Calculated properties

r2SCAN+rVV10 predicts that C13H13Cl2CuN3OS (P-1) has a magnetic moment per atom of 0.03 μB per atom.

r2SCAN gives Cr2Nb5O4 (I4/mmm) a shear modulus of 123 GPa and an elastic modulus (E) of 314 GPa.

r2SCAN+rVV10 gives Cs2SmYS4 (P2/m) (remark: 4f levels left out) an energy above hull (E_hull) of 5 meV atom⁻¹ and a mass density of 4.49 g/cm³.

r2SCAN+rVV10 predicts that Sr3P2 (I-42d) has a specific heat at constant volume at 298 K of 0.366 J/(g K).